Calculated properties

Task: estimate the r²SCAN result for Ag3Au4Sn in I4/mmm.
Answer: ρλ product along the least favorable axis 19.4 ×10⁻¹⁶ Ω m²

Task: estimate the r²SCAN result for Rb2CaP2O6 in R-3m.
Answer: vib. free energy (50 K) 73 meV per atom, vib. free energy (100 K) 70 meV per atom, vib. free energy (200 K) 57 meV per atom, vib. free energy (298 K) 37 meV per atom, vib. free energy (600 K) -60 meV per atom and vib. free energy (1000 K) -243 meV per atom

Q: What does r2SCAN+U give for CaU2O6 in Immm?
A: The mean net atomic charge of Ca from Bader analysis is 1.61 e, the mean net atomic charge of U from Bader analysis is 2.87 e and the mean net atomic charge of O from Bader analysis is -1.22 e.

Q: What does r2SCAN+rVV10 give for a Ca5Sn2As6(110) slab in Pbam (Ca termination above As, Ca and SnAs2, from the bulk band edges)?
A: The E_vac − E_VBM is 2.25 eV.